We ran PBE0 on AgF₆LuPb (space group P-62c, no. 190) and found that its unit-cell volume is 243.2 Å³, its number of atoms in the cell is 18 and its volume per atom is 13.51 Å³.
When AlNiPdTi (space group F-43m, no. 216) is calculated with MACE-MPA-0 (machine-learned potential), the unit-cell volume is 224.8 Å³ and the number of atoms in the cell is 16.
We ran DFT (PBEsol) on AuPdZn₂ (space group Fm-3m, no. 225) and found that its unit-cell volume is 231.8 Å³ and its number of formula units Z is 4.
We ran r2SCAN+U on FeMgO₂ (space group P2₁/c, no. 14) and found that its unit-cell volume is 156.8 Å³ and its number of atoms in the cell is 16.